| Compound | Space group | Theory | E_hull [meV atom⁻¹] | Atomization energy per atom [eV/atom] | DOS(EF) [per eV per atom] | Sommerfeld parameter γ from the bare DOS at EF [mJ/(mol K²)] | Calculated density [g cm⁻³] | Formation energy E_f calculated with spin–orbit coupling (SOC) [eV/atom] |
|---|---|---|---|---|---|---|---|---|
| Hf3Ti2Sn3 | P63/mcm, #193 | DFT-r2SCAN | 0.0 | 5.26 | 0.52 | 9.76 | 10.05 | -0.483 |
| La3Fe2Sn4 | C2/m, #12 | DFT-r2SCAN | 128 | 4.34 | 0.53 | 11.16 | 6.98 | -0.545 |